* Ta3Co3GaSiAs (space group C222): r2SCAN, harmonic lowest optical phonon at Γ (negative if imaginary) by r2SCAN 106 cm⁻¹, highest phonon at Γ without the LO shift by r2SCAN 377 cm⁻¹, lowest phonon among the waves that double the cell (negative if imaginary) by r2SCAN 61 cm⁻¹, most imaginary phonon (negative, or 0 if there is none) by r2SCAN 0 cm⁻¹, top of the phonon spectrum by r2SCAN 388 cm⁻¹, mean phonon frequency by r2SCAN 222 cm⁻¹